titanium tantalum niobium carbide (Ti2TaNbC4) [#99]; PBEsol; calculated bandgap energy 0.00 eV
neptunium [#129], +3% biaxial strain in the (001) plane, other dimensions held; AM05; calculated bandgap energy 0.00 eV; vs experiment: unstrained Np (β, P4/nmm): band gap = 0 eV (metallic, no gap)
intermetallic Pd2AgCu3 [#123]; BEEF-vdW; calculated bandgap energy 0.00 eV
copper zinc indium sulfide (CuZn3InS5) [#1]; HSE06; calculated bandgap energy 2.18 eV
BaSrCrTaO6 [F-43m], at 6 GPa; HSE12 (remark: not the ground state); calculated bandgap energy 4.37 eV
CsKRhF6 [P312]; HSE06; calculated bandgap energy 2.37 eV
actinium manganese plutonium nitride (Ac3Mn2PuN6) [#12]; HSE06; calculated bandgap energy 0.60 eV
intermetallic MgAgBi [#216]; r2SCAN+rVV10; calculated bandgap energy 0.00 eV
sodium beryllium titanium telluride (NaBeTiTe3) [#11]; r2SCAN+rVV10; calculated bandgap energy 0.00 eV
SnTe [P63/mmc]; HSE06; calculated bandgap energy 0.00 eV; vs experiment: SnTe (rock-salt, Fm-3m): band gap = 0.3 eV (0 K, direct)
Eu2Co4GeSi3 [#99]; HSE06; calculated bandgap energy 0.00 eV
Au4B4TeSSe6 [P1], on the lattice of Ag4B4TeSSe6; HSE06; calculated bandgap energy 1.67 eV
cesium tin phosphide (Cs2SnP2) [#72]; HSE06; calculated bandgap energy 2.09 eV
sodium silver thorium chloride (NaAg2ThCl8) [#10]; HSE06; calculated bandgap energy 0.31 eV
KGaSiS4 [I-4], I-4 order with 33% unlike pairs; HSE06; calculated bandgap energy 3.74 eV
NiAs-type titanium monosulfide; HISS; calculated bandgap energy 0.00 eV
cadmium zinc telluride (CdZnTe2) [#160]; HSE06; calculated bandgap energy 1.69 eV
NaCoSeS [#160]; r2SCAN; calculated bandgap energy 0.94 eV
Ca2Pd2Zn [C2/m]; HSE06; calculated bandgap energy 0.00 eV
molybdenum manganese aluminum boride (MoMn2AlB4) [#47]; LDA; calculated bandgap energy 0.00 eV
Cd(SH)Br [#186]; HSE06; calculated bandgap energy 3.64 eV
cesium tetrabromogallate [#62], (100) surface, 12.2 Å film; HSE06; calculated bandgap energy 4.88 eV
gallium niobate [#216], on the lattice of AlNbO4; SCAN+rVV10; calculated bandgap energy 5.53 eV
ScS2 [P21/c]; LDA; calculated bandgap energy 0.00 eV
Ag4Cl3F [#59]; HSE06; calculated bandgap energy 2.24 eV
Ag4S3O3 [#1], -2% biaxial strain in the (100) plane; evGW0@r2SCAN (remark: doubtful); calculated bandgap energy 0.64 eV
C8H6Se2 [#14], on the lattice of C8H6S2; GW (G0W0 from PBEsol); calculated bandgap energy 3.73 eV
EuPd3B [Pm-3m]; LDA (VWN); calculated bandgap energy 0.00 eV
lithium arsenide (LiAs3) [#12]; HSE06; calculated bandgap energy 0.00 eV
In2BiTe [Cmcm]; HSE06; calculated bandgap energy 0.00 eV
rubidium potassium vanadium iodide (Rb2KVI6) [#148]; HSE06; calculated bandgap energy 1.99 eV
barium molybdenum selenide (BaMoSe4) [#88]; MN12-SX; calculated bandgap energy 1.38 eV